- C2H8ClN in C2/m: HSE06+D3 calculated electronic band gap 6.83 eV
- Ag₂CdSiTeSe₃ in No. 8: GW (G0W0@r2SCAN) calculated electronic band gap 1.35 eV
- EuTiO₃Br in No. 12: DFT-HSE06 calculated electronic band gap 2.60 eV
- K₅USe₅ in No. 12: DFT-HSE06 calculated electronic band gap 2.02 eV
- Rb₂TlNO₄ in No. 44: DFT-r2SCAN calculated electronic band gap 3.27 eV
- Tl₂PbIn₂Cl₆ in No. 12: DFT-HSE06 calculated electronic band gap 2.65 eV
- NbWAgCu in Pmm2: DFT-HSE06 calculated electronic band gap 0.00 eV
- Ba6Ge2ON in P21/c: r2SCAN+rVV10 calculated electronic band gap 0.00 eV
- Pd₂CuSn₄ in No. 166, (112̄0)-plane biaxial strain: +3%, cell clamped out of plane: GAM calculated electronic band gap 0.00 eV
- Ba₅H₄S₂ in No. 166: r2SCAN+rVV10 calculated electronic band gap 0.00 eV
- Ti₆GaSb in No. 200: DFT-r2SCAN calculated electronic band gap 0.00 eV
- BaMg₂InGa in No. 107: DFT-PBEsol calculated electronic band gap 0.00 eV
- CmSi₂ in No. 141: DFT-HSE06 (remark: doubtful: it relaxed to a cell whose proportions differ from the given one's by over 8%) calculated electronic band gap 0.00 eV
- C₉H₇IN₂O in No. 2: DFT-HSE06 calculated electronic band gap 3.73 eV
- SrH₄P₂O₆ in No. 2: GW (G0W0@r2SCAN) calculated electronic band gap 10.28 eV
- Zr3N4 in Fd-3m: DFT-r2SCAN calculated electronic band gap 0.97 eV; vs lab value: Zr3N4 (cubic Th3P4 type, I-43d): band gap 1.6 eV (direct; spectroscopy combined with theory, soft X-ray spectroscopy)
- NiGaO₃ in No. 194, (112̄0) plane strained biaxially by +0.5%: DFT-r2SCAN calculated electronic band gap 0.00 eV
- Hg₃SSe₂ in No. 156, ε_[0001] = +1%, uniaxial: DFT-HSE06 calculated electronic band gap 0.00 eV
- Ba3Ag2Bi4 in C2/m, on the lattice of Ba3Ag2Sb4: HISS calculated electronic band gap 0.00 eV
- Rb₂ZnNp₃O₁₂ in No. 12: DFT-HSE06 calculated electronic band gap 2.90 eV
- SrNiF₄ in No. 36: DFT-HSE06 calculated electronic band gap 6.42 eV
- MnRhCoGa in No. 216: DFT-HSE06 calculated electronic band gap 0.00 eV
- WGeSi₂O₈ in No. 143: DFT-r2SCAN calculated electronic band gap 0.00 eV
- Cs₂CN₂ in No. 12: DFT-HSE06 calculated electronic band gap 3.82 eV
- AlGeO3 in P-31m, at 10 GPa: BLYP calculated electronic band gap 4.06 eV
- Ca₂Pt₇Si₁₂ in No. 147: DFT-r2SCAN calculated electronic band gap 0.00 eV
- Zn₂PbSiP₄ in No. 82: DFT-r2SCAN calculated electronic band gap 0.56 eV
- Hf₂Nb₃Te₄ in No. 8, [001], [010] shear strain component = +1.2%: r2SCAN+D3(BJ)-ATM calculated electronic band gap 0.00 eV
- KNi₃(PO₄)(P₂O₇) in No. 14: DFT-HSE06 calculated electronic band gap 5.41 eV
- Rh₂FeGe in No. 123: DFT-r2SCAN calculated electronic band gap 0.00 eV
- BaAuSn in P63/mmc: DFT-HSE06 calculated electronic band gap 0.00 eV
- NaLuS2 in R-3m, on the r2SCAN structure: an optimally tuned hybrid with spin-orbit coupling calculated electronic band gap 4.00 eV